Computed values

| Formula | Space group | System | Functional | Strain component in the direction normal to (11-20) [%] |
|---|---|---|---|---|
| Al3NP2 | P3m1 | +1.6% biaxial strain in the (11-20) plane | r²SCAN | -1.121 |
| rhombohedral ZnSiN2 | No. 160 | biaxially strained by +1.5% in the (11-20) plane | PBEsol | -0.896 |
| AlBP2 | P3m1 | -0.5% biaxial strain in the (11-20) plane | PBEsol | 0.244 |